[a learned potential, harmonic, at constant volume, on a structure that the potential relaxed and DFT didn't] Na₂Mn₅Ge₂O₁₀ in C2: harmonic heat capacity at 298 K by a learned potential = 370 J/(mol K)
[a learned potential, harmonic, at constant volume, on a structure that the potential relaxed and DFT didn't] CaPtGe in Pnma, element: Ge: harmonic heat capacity at 298 K by a learned potential = 71.4 J/(mol K)